First-principles data

Fe3Ni2Pt4 [C2/m] / r²SCAN+SOC / anisotropy constant K: 2.77 MJ/m³ / magnetic anisotropy field H_K: 5.7 T / hardness parameter κ: 1.53 / BH_max limit: 295 kJ/m³ / spin-only magnetisation: 1.22 T
LaCoSb [Cmcm] / r²SCAN+SOC / anisotropy constant K: 0.68 MJ/m³ / magnetocrystalline anisotropy energy: 0.31 meV per magnetic atom
FeScF6 [R-3] / r²SCAN+SOC / anisotropy constant K: -0.11 MJ/m³ / magnetocrystalline anisotropy energy: -0.078 meV per magnetic atom
InCrF6 [R-3, No. 148] / r²SCAN+SOC / anisotropy constant K: -0.026 MJ/m³ / magnetocrystalline anisotropy energy: -0.017 meV per magnetic atom / spin-only magnetisation: 0.33 T
Sc2MnZnC [P4/mmm, No. 123] / r²SCAN+SOC / anisotropy constant K: -0.51 MJ/m³ / magnetocrystalline anisotropy energy: -0.25 meV per magnetic atom
Fr3PtO4 [I4/mmm] / r²SCAN+SOC / anisotropy constant K: 13.3 MJ/m³ / magnetocrystalline anisotropy energy: 16 meV per magnetic atom